ZrCu (space group P4/nmm) by r2SCAN => unit cell volume (Z = 2) 69.26 Å³
In5GaAl2N4As4 (space group Pm, #6) by PET-MAD-S 1.6 (machine-learned potential) => unit cell volume 311.9 Å³, number of formula units Z 1